compound; space group; method; result
Ba3Hf3Al2As2; P-4m2; PBE; "conventional cell volume 366.3 Å³; number of formula units Z 1"
ZrP2S6; Fdd2; revPBE; conventional cell volume (72 atoms) 2095 Å³